First-principles data

| Compound | Symmetry | Functional | Result |
|---|---|---|---|
| orthorhombic Ba3As4 | #43 | the study of doping limits (r²SCAN+rVV10, against HSE06's band edges) | n-type Fermi-level limit below EC -0.44 eV; EF − EV at the p-type doping limit -0.28 eV; larger of the n-type and p-type doping limits -0.28 eV |
| TiAs2O7 | C2/c | the study of doping limits (r²SCAN, against HSE06's band edges) | n-type Fermi-level limit below EC 0.33 eV |
| rhombohedral GeSb2Te4 | #166 | the study of doping limits (r²SCAN+rVV10, against HSE06's band edges) | n-type Fermi-level limit below EC 0.49 eV; EF − EV at the p-type doping limit -0.03 eV |